TiNbGe (#189) / r2SCAN / electrons per atom (filled shells, Ge 4p) 3.1 / band centre from the Fermi level (filled shells, Ge 4p) -3.62 eV